Computed values

N12 gives CuAu-type IrNb ((110) in-plane biaxial strain of +1.6%, no out-of-plane cell relaxation) a lowest optical phonon at the zone centre (negative if imaginary) of 131.4 cm⁻¹.